DFT results

thallium gallium selenide (TlGaSe2) (space group I4/mcm); G0W0@r2SCAN, before the exciton; calculated Eg (G0W0, no excitonic correction) 1.46 eV
beryllium orthosilicate (Be2SiO4) (space group I-42d); G0W0@r2SCAN, before the exciton; calculated Eg (G0W0, no excitonic correction) 9.60 eV